| Crystal | Symmetry | Method | Remark | Seebeck coefficient S (undoped, DOS scattering, 300 K) [μV/K] | Seebeck coefficient S (undoped, DOS scattering, 600 K) [μV/K] | Seebeck coefficient S (undoped, DOS scattering, 900 K) [μV/K] |
|---|---|---|---|---|---|---|
| Ba8Bi4OF2 | I4/mmm | r2SCAN+SOC | The undoped crystal's own electrons and holes change the coefficient by 10 μV/K or more up to 10¹⁹ per cm³ at 300 K, up to 10¹⁹ at 600 K and up to 10²⁰ at 900 K, and the second set's often at heavier doping and lower temperature too. Those values hang on the gap, and on giving electrons and holes the same relaxation time. r2SCAN usually makes a gap too narrow. HSE06 gives these bands a gap of 0.38 eV | 94 | 53 | 25 |